formula	symmetry	theory	result
Sr9P5N	Cm	PET-OMat-S (machine-learned potential)	cell volume 933.2 Å³; number of atoms in the cell 30; volume per atom 31.11 Å³
NiAs-type BeS	-	optB86b-vdW	unit cell volume (Z = 2) 49.49 Å³